DFT results

Crystal; Space group; Method; Remark; Result
Ti5Ta; Cm; DFT-r2SCAN; -; volume per atom 17.5 Å3/atom
non-crystalline Fe60Ti19B14Si7; -; DFT-r2SCAN; a learned potential made the glass; "mass density ρ_m 6.506 g/cm³; formation energy E_f -0.118 eV/atom"